Q: What does PBEsol give for Si: the Si(001) surface with 1 As, 1 P and 3 H added, structure 8e0396?
A: The energy from the start is -0.37 eV.